orthorhombic NaO$_4$Cl (Cmcm) by MACE-MPA-0 (machine-learned potential) -> conventional cell volume (24 atoms) 350.2 Å³
Nd$_2$Co$_{15}$Ga$_2$ (R-3m) by GGA-PBE -> conventional cell volume (hexagonal axes) 758.1 Å³, number of formula units Z 3, volume per atom 13.30 Å³